DFT results

Compound	Space group	Theory	Ionization potential (IP) of the isolated layer [eV]	Electron affinity (EA) of a single layer [eV]	Layer height h from lowest to highest nucleus [Å]	Interlayer d-spacing of the bulk [Å]	Shortest interatomic distance between layers [Å]
PtTeSe	P21/m	r2SCAN+rVV10	5.35	4.33	2.82	5.24	3.39